Calculated properties

Hf3 N2 O3 (Cmc2₁) by r²SCAN (remark: signs depend on the cell's orientation) -> piezoelectric stress coefficient e15 -0.25 C/m², piezoelectric stress coefficient e24 -0.11 C/m², piezoelectric stress coefficient e31 -0.42 C/m², piezoelectric stress coefficient e32 -0.12 C/m², piezoelectric stress coefficient e33 -0.87 C/m²
C₂H₁₄Mn₂N₂O₁₀P₂ (P1) by r2SCAN+U+rVV10 and HSE06 (remark: signs depend on the cell's orientation) -> piezoelectric stress coefficient e31 -0.02 C/m², piezoelectric stress coefficient e32 0.08 C/m², piezoelectric stress coefficient e33 0.10 C/m², piezoelectric stress coefficient e34 -0.01 C/m², piezoelectric stress coefficient e35 -0.11 C/m², piezoelectric stress coefficient e36 -0.02 C/m²
O6 Rb1 Sc1 Se2 (P6₃mc) by r²SCAN (remark: signs depend on the cell's orientation) -> piezoelectric stress coefficient e15 0.33 C/m², piezoelectric stress coefficient e31 0.06 C/m², piezoelectric stress coefficient e33 0.40 C/m²
Co1 Mo1 O6 Te1 (P2₁2₁2) by r2SCAN+U+rVV10 and HSE06 (remark: signs depend on the cell's orientation) -> piezoelectric stress coefficient e14 0.03 C/m², piezoelectric stress coefficient e25 0.13 C/m², piezoelectric stress coefficient e36 0.07 C/m²
F7 Hf1 La1 (P2₁) by r²SCAN (remark: signs depend on the cell's orientation) -> piezoelectric stress coefficient e14 0.03 C/m², piezoelectric stress coefficient e16 -0.16 C/m², piezoelectric stress coefficient e21 -0.14 C/m², piezoelectric stress coefficient e22 -0.25 C/m², piezoelectric stress coefficient e23 -0.09 C/m², piezoelectric stress coefficient e25 0.01 C/m²
Ag1 In1 Te3 Zn1 (Cm) by r2SCAN+rVV10 and r2SCAN (remark: signs depend on the cell's orientation) -> piezoelectric stress coefficient e11 0.08 C/m², piezoelectric stress coefficient e12 0.01 C/m², piezoelectric stress coefficient e13 -0.03 C/m², piezoelectric stress coefficient e15 -0.02 C/m², piezoelectric stress coefficient e24 -0.01 C/m², piezoelectric stress coefficient e26 0.01 C/m²
Ag2 S2 Sn1 Te1 (Imm2) by r2SCAN+rVV10 and r2SCAN (remark: signs depend on the cell's orientation) -> piezoelectric stress coefficient e15 -0.15 C/m², piezoelectric stress coefficient e24 0.28 C/m², piezoelectric stress coefficient e31 -0.21 C/m², piezoelectric stress coefficient e32 0.37 C/m², piezoelectric stress coefficient e33 0.16 C/m²
Zn2MnF6 (R3) by r2SCAN+U and HSE06 (remark: signs depend on the cell's orientation) -> piezoelectric stress coefficient e11 0.04 C/m², piezoelectric stress coefficient e14 0.16 C/m², piezoelectric stress coefficient e15 -0.06 C/m², piezoelectric stress coefficient e22 -0.10 C/m², piezoelectric stress coefficient e31 0.11 C/m², piezoelectric stress coefficient e33 0.22 C/m²
La1 Mn1 O6 Sb1 Sr1 (Pc) by r2SCAN+U and HSE06 (remark: signs depend on the cell's orientation) -> piezoelectric stress coefficient e31 0.05 C/m², piezoelectric stress coefficient e32 -0.17 C/m², piezoelectric stress coefficient e33 -0.11 C/m², piezoelectric stress coefficient e35 -0.06 C/m²
Ag2SiTe3 (Cmc21) by r2SCAN+rVV10 and r2SCAN (remark: signs depend on the cell's orientation) -> piezoelectric stress coefficient e15 -0.06 C/m², piezoelectric stress coefficient e24 -0.05 C/m², piezoelectric stress coefficient e31 0.00 C/m², piezoelectric stress coefficient e32 -0.14 C/m², piezoelectric stress coefficient e33 -0.12 C/m²
TaSeO5 (P1) by r²SCAN (remark: signs depend on the cell's orientation) -> piezoelectric stress coefficient e11 -0.44 C/m², piezoelectric stress coefficient e12 0.04 C/m², piezoelectric stress coefficient e13 -0.35 C/m², piezoelectric stress coefficient e14 -0.04 C/m², piezoelectric stress coefficient e15 0.37 C/m², piezoelectric stress coefficient e16 -0.05 C/m²
C7H14O2Cl2 (P1) by r2SCAN+rVV10 and r2SCAN (remark: signs depend on the cell's orientation) -> piezoelectric stress coefficient e11 0.19 C/m², piezoelectric stress coefficient e12 0.04 C/m², piezoelectric stress coefficient e13 0.07 C/m², piezoelectric stress coefficient e14 0.06 C/m², piezoelectric stress coefficient e15 0.00 C/m², piezoelectric stress coefficient e16 -0.06 C/m²
Lu5 O24 Y11 (P1) by r²SCAN (remark: signs depend on the cell's orientation) -> piezoelectric stress coefficient e31 -0.01 C/m², piezoelectric stress coefficient e32 0.00 C/m², piezoelectric stress coefficient e33 0.00 C/m², piezoelectric stress coefficient e34 -0.01 C/m², piezoelectric stress coefficient e35 0.00 C/m², piezoelectric stress coefficient e36 0.00 C/m²
C₆H₈BKN₄ (Cmc2₁) by r2SCAN+rVV10 and r2SCAN (remark: signs depend on the cell's orientation) -> piezoelectric stress coefficient e15 -0.04 C/m², piezoelectric stress coefficient e24 -0.09 C/m², piezoelectric stress coefficient e31 -0.05 C/m², piezoelectric stress coefficient e32 -0.02 C/m², piezoelectric stress coefficient e33 -0.09 C/m²
Ge1 K1 La1 Se4 (P2₁) by r2SCAN+rVV10 and r2SCAN (remark: signs depend on the cell's orientation) -> piezoelectric stress coefficient e14 0.01 C/m², piezoelectric stress coefficient e16 -0.01 C/m², piezoelectric stress coefficient e21 0.14 C/m², piezoelectric stress coefficient e22 0.57 C/m², piezoelectric stress coefficient e23 -0.08 C/m², piezoelectric stress coefficient e25 0.00 C/m²
B7 I1 Mn3 O13 (F4̄3c) by r2SCAN+U and HSE06 (remark: signs depend on the cell's orientation) -> piezoelectric stress coefficient e14 0.73 C/m²